| Compound | Space group | System | Method | Remark | Result |
|---|---|---|---|---|---|
| SrLaAu3(001) surface | Cmcm, no. 63 | film thickness 9.1 Å | DFT-r2SCAN | - | specific surface energy 0.9 J/m² |
| Ba3Lu4O9 | R32, no. 155 | point defect Zr_{Lu}, direct coordinates 0 0 0.28, Wyckoff symbol 6c | r²SCAN with HSE06 band edges | The perfect crystal gains by a distortion that a defect or a carrier set off in another calculation, so it is probably unstable at 0 K, and these numbers are for the undistorted form | ZPL energy for hole capture by the 0 charge state 4.21 eV; Franck–Condon relaxation energy on hole trapping by the 0 charge state 0.61 eV; average phonon energy for hole capture in charge state 0 46 meV; S (Huang–Rhys, lower bound) for h⁺ capture at q = 0 13.2; classical barrier height Eb for nonradiative h⁺ capture at q = 0 5.27 eV; Eem (radiative h⁺ capture, initial charge 0) 3.60 eV |
| FrYbCl3 | Pm-3m | - | r²SCAN+rVV10 | - | specific heat at constant volume at 298 K 0.240 kJ/(kg K) |
| Nb2MoSi | P42/mmc, no. 131 | - | DFT-PBEsol | - | second-order elastic constant C33 431.2 GPa; second-order elastic constant C44 105.2 GPa; frequency of the highest optical mode at Γ in the computed cell 308.6 cm⁻¹; Voigt-Reuss-Hill Poisson ratio ν_VRH 0.271; polycrystalline longitudinal sound velocity 6.764 km/s; transverse wave speed cT in a polycrystalline solid 3.789 km/s |
| RbDyO2 | R-3m, no. 166 | point defect F_{O} | r²SCAN with HSE06 band edges | 4f levels left out | (+/0) charge transition level above the VBM 5.04 eV; donor ionization energy (+/0) 0.04 eV |
| CdZn4Se4Te(11-20) surface | R3m, no. 160 | film thickness 8.2 Å | DFT-r2SCAN | - | specific surface energy 0.3 J/m² |
| SrMnF6 | Fm-3m | - | r²SCAN+U | has imaginary modes | minimum phonon frequency (negative if imaginary) -34 cm⁻¹; high-frequency edge of the phonon DOS 706 cm⁻¹; highest zone-center longitudinal optical phonon frequency 701 cm⁻¹ |
| K2RaSnTe4 | I-42m, no. 121 | - | DFT-HSE06 | - | calculated smallest direct gap 1.57 eV; calculated band gap with SOC 1.43 eV; calculated lowest direct bandgap including spin-orbit interaction 1.53 eV |
| molybdenum disulfide (0001) (P63/mmc) on chromia(0001) (R-3c) | - | - | r²SCAN+rVV10 with HSE06 band edges | - | valence band lineup (MoS2 measured from Cr2O3) 0.81 eV; conduction band lineup (MoS2 measured from Cr2O3) -2.29 eV |
| silver(100) (Fm-3m)/tantalum oxynitride (11-1) (P21/c) stack | - | - | r²SCAN+rVV10 | - | shortest interatomic distance across the interface 2.23 Å; interfacial dipole -0.11 eV |
| ScCo4Ga3 | P4/mmm, no. 123 | - | DFT-r2SCAN | metallic, and in good metals electrons carry most of the heat | ratio of bulk modulus to shear modulus 1.64; longitudinal wave velocity 5.75 km/s; transverse elastic wave velocity vt 3.33 km/s; average sound velocity 3.70 km/s; Debye temperature θD 475 K; κ_min 1.3 W/m·K |
| ZnInPS | R3m, no. 160 | point defect H_{i} | DFT-HSE06 | - | (+/−) charge transition level above the VBM 1.21 eV; (+/−) charge transition level below the CBM 0.48 eV |
| Cu2SnSTe2 | P3m1, no. 156 | - | DFT-PBEsol | - | calculated bandgap 0.0 eV |
| CoTi2O2(PO4)2(10-1) surface | P21/c, no. 14 | terminated by O over O, O, half a layer of P, O, O and Ti, from the bulk band edges | DFT-HSE06 | - | E_vac − E_CBM 5.5 eV |
| ZnInAsTe | Pmn21, no. 31 | - | G₀W₀@r²SCAN (with r²SCAN's spin-orbit coupling added) | - | calculated offset of the smallest direct gap above the band gap in G0W0 with SOC 0.00 eV |
| Rb3Tl2PuO6 | C2/m | - | DFT-r2SCAN | - | me* 6.90 m_e |